r2SCAN run on CaMgC3 [Pmn21] finished: average distance between Ca and its 5 nearest neighbours = 2.496 Å